Compound, Symmetry, Method, Calculated excess of the least direct gap over the band gap in GLLB-SC [eV]
LiMg3S2Br3, P3m1, GLLB-SC, 0.00